First-principles data

formula; space group; functional; remark; result
LaHgS2; Pmma; HSE06 hybrid DFT; -; "unit cell volume 202.5 Å³; number of formula units Z 2; volume per atom 25.31 Å³"
KTl2TaSe4; I-42m; DFT (PBEsol); -; "cell volume V (Z = 2) 482.0 Å³; volume per atom 30.12 Å³"
PdPtSn2S8; P-1; r2SCAN+D3(BJ); -; "volume of the conventional unit cell 247.9 Å³; number of formula units Z 1"
CsNaPdI₂Br₄; I4̄m2, tetragonal; r2SCAN+D3(BJ)-ATM; -; "cell volume 609.9 Å³; number of atoms in the cell 18"
SrAl₂HfO₆; Imm2, orthorhombic; DFT (PBE); -; "volume of the conventional unit cell 212.7 Å³; number of atoms in the cell 20"
KTi₂₂N₂₂; P4/mmm, tetragonal; r2SCAN meta-GGA; -; "unit cell volume 486.0 Å³; number of atoms in the cell 45; volume per atom 10.80 Å³"
Ag₃SCl; R3, rhombohedral; r2SCAN+rVV10; -; "unit cell volume (hexagonal axes) 315.9 Å³; number of formula units Z 3"
LiNO₃·3H₂O; Cmcm, orthorhombic; r2SCAN+rVV10; -; "volume of the conventional unit cell (56 atoms) 483.8 Å³; volume per atom 8.640 Å³"
ThAgIn; P6₃/mmc, hexagonal; r2SCAN meta-GGA; -; "conventional cell volume 148.1 Å³; number of atoms in the cell 6"
Al6InN7; R-3m; DFT (PBEsol); -; "volume of the unit cell (hexagonal axes) 373.1 Å³; number of atoms in the cell 42"
OsInO₄; P2₁/c, monoclinic; MACE-MPA-0 (machine-learned potential); -; volume of the unit cell (12 atoms) 146.0 Å³
Fr₂CuAgS₄; Amm2, orthorhombic; AM05+U; -; "unit-cell volume 605.9 Å³; number of atoms in the cell 16"
MgZnPbCrO₆; R3, rhombohedral; PET-OMat-S (machine-learned potential); doubtful: this method may have relaxed the cell to another structure than the given one; "unit cell volume (hexagonal axes) 342.5 Å³; number of formula units Z 3"
Ru2CuPtO8; Immm; OFR2; -; "volume of the unit cell 249.8 Å³; number of formula units Z 2"
In₂Al₄AsSb₅; P3m1, trigonal; r2SCAN meta-GGA; -; "unit cell volume 361.6 Å³; number of atoms in the cell 12"
Be4Si2O7(OH)2; Cmc21; r2SCAN+rVV10; -; "unit cell volume 595.0 Å³; number of atoms in the cell 68; volume per atom 8.750 Å³"